DFT results

r²SCAN gives a (112)-oriented Ba2MgGa3Al4 surface (P-4m2) (terminated by GaAl over Ba2MgGaAl2) an outer atoms move out from slab middle (Al) of -0.09 Å and an outer atoms move out from slab middle (Ga) of -0.37 Å.
r²SCAN predicts that a (001)-oriented NiAsO2 surface (P2/c) (terminated by O over NiAs) has an outer atoms move out from slab middle (O) of -0.11 Å.
r²SCAN predicts that a (001)-oriented HgWO4 surface (C2/c) (terminated by a half layer of Hg over 2 O) has an outer atoms move out from slab middle (Hg) of -0.01 Å.
r2SCAN+rVV10 predicts that the (0001) surface of tetradymite-type Sb2Te2Se (R-3m) (ending in Te over Sb) has an outer atoms move out from slab middle (Te) of -0.01 Å.
r²SCAN predicts that the (101) surface of CeIr2Si2 (I4/mmm) (ending in half a plane of Ce over Ir) has an outer atoms move out from slab middle (Ce) of -0.07 Å.
r²SCAN gives a (001)-oriented CeNiGa6 surface (P4/mmm) (terminated by a half layer of Ce over Ga) an outer atoms move out from slab middle (Ce) of -0.41 Å.
r²SCAN gives a (110)-oriented NbPd2 surface (Immm) (terminated by NbPd2 over NbPd2) an outer atoms move out from slab middle (Pd) of -0.02 Å and an outer atoms move out from slab middle (Nb) of -0.12 Å.
r²SCAN predicts that a (011)-oriented Gd3NbO7 surface (Cmcm) (terminated by O over 2 O) has an outer atoms move out from slab middle (O) of 0.01 Å.
r²SCAN gives the (01-13) surface of Ca3Cu2Zn2As4 (P-3m1) (ending in Zn over As) an outer atoms move out from slab middle (Zn) of -0.51 Å.
r2SCAN+U gives the (100) surface of β-VO(SO4) (Pnma) (ending in O (out of O3S) over O, V, O2S (out of O3S), O, O and O3S) an outer atoms move out from slab middle (O) of -0.60 Å.
r²SCAN gives a (010)-oriented HoWB4 surface (Pbam) (terminated by B over B and Ho) an outer atoms move out from slab middle (B) of -0.15 Å.
r²SCAN gives the (10-10) surface of Ba4Nb2O9 (P63/m) (ending in 2 Ba (out of Ba2Nb2) over 2 O, O, O, 2 Nb (out of Ba2Nb2) and 2 O) an outer atoms move out from slab middle (Ba) of -0.25 Å.
r²SCAN gives a (100)-oriented α-Na2UO4 surface (terminated by O over O and Na) an outer atoms move out from slab middle (O) of -0.13 Å.
r2SCAN+rVV10 predicts that a (111)-oriented NaCl-type ScBi surface (terminated by a half layer of Sc over Bi) has an outer atoms move out from slab middle (Sc) of -0.70 Å.
r²SCAN gives a (111)-oriented Mg5CrS6 surface (C2/m) (terminated by Mg2S2 over MgCrS2) an outer atoms move out from slab middle (Mg) of -0.21 Å and an outer atoms move out from slab middle (S) of 0.07 Å.
r²SCAN gives a (11-20)-oriented ZnTiN2 surface (P3m1) (terminated by ZnTiN2 over ZnTiN2) an outer atoms move out from slab middle (Zn) of 0.10 Å, an outer atoms move out from slab middle (Ti) of -0.26 Å and an outer atoms move out from slab middle (N) of 0.00 Å.